hafnium titanium telluride HfTi2Te6 (P-31m) by hybrid DFT (HSE06) => bandgap calculated with spin–orbit coupling (SOC) 0.00 eV
La5Pd2Sn (I4/mcm) by DFT (r2SCAN) => bandgap calculated with spin–orbit coupling (SOC) 0.00 eV